Computed values

BaAuO₂ in C2/m, No. 12 by an optimally tuned hybrid (PBE-based, with a spin-orbit correction) -> calculated difference between the minimum direct gap and the fundamental gap with the optimally tuned hybrid functional 0.25 eV
cubic La2O3 in Ia-3 by an optimally tuned hybrid (PBE-based, with a spin-orbit correction) -> calculated difference between the minimum direct gap and the fundamental gap with the optimally tuned hybrid functional 0.12 eV
CdZn₄Te₄Se in Imm2, No. 44 by an optimally tuned hybrid (PBE-based, with a spin-orbit correction) -> calculated difference between the minimum direct gap and the fundamental gap with the optimally tuned hybrid functional 0.00 eV
HfSnO₄ in Pmmm, No. 47 by an optimally tuned hybrid (PBE-based, with a spin-orbit correction) -> calculated difference between the minimum direct gap and the fundamental gap with the optimally tuned hybrid functional 0.00 eV